DFT results

According to DFT (r2SCAN), Sr2MnZn2Sb2O2 [I4/mmm] has a largest site-resolved magnetic moment of 4.01 μB, a μ0M of 0.00 T, an absolute DOS spin polarization at EF of 0.0 % and an energy change from FM to the most stable non-FM ordering of -4.7 meV per magnetic atom.
At the DFT (r2SCAN) level, BeReB [Pnma] shows an atomic volume of 9.1 A^3/atom.
At the DFT (r2SCAN) level, Mo3RuP2 [Pmc21] shows a volumetric mass density of 8.90 g/cm^3, an atomisation energy per atom of 5.38 eV/atom and a total density of states (TDOS) at EF of 0.459 per eV per atom.
At the rev-vdW-DF2 level, a 2D sheet of SnPS₃ [R3̄] (2-layer-thick film) shows an average nearest-neighbor distance of 2.224 angstrom, a geometric thickness (center to center of the outermost atoms) of 9.774 angstrom and a mean interlayer distance of 6.408 angstrom.
At the DFT (LDA) level, AlCuRh [F4̄3m] shows an elastic constant C44 of 6.87 GPa, a Voigt-Reuss-Hill Poisson ratio ν_VRH of 0.478, a polycrystalline P-wave velocity of 4.831 km/s, a transverse elastic wave velocity in the polycrystal of 0.995 km/s and a Debye temperature (elastic) of 139.1 K.
At the DFT (r2SCAN) level, ordered K₀.₅Na₀.₅CuF₃ [P2/m] shows a net magnetic moment μ of 0.00 μB/atom.
At the hybrid DFT (HSE06) level, NaNbTeO6 [R3] shows a calculated VBM–CBM gap of 3.66 eV.
At the r²SCAN+rVV10 level, CuTh2Te6 [Pm] shows a volumetric mass density of 7.50 g/cm^3, an energy above the convex hull of competing phases of 35 meV per atom, an atomisation energy per atom of 4.53 eV/atom and a total density of states (TDOS) at EF of 0.10 per eV per atom.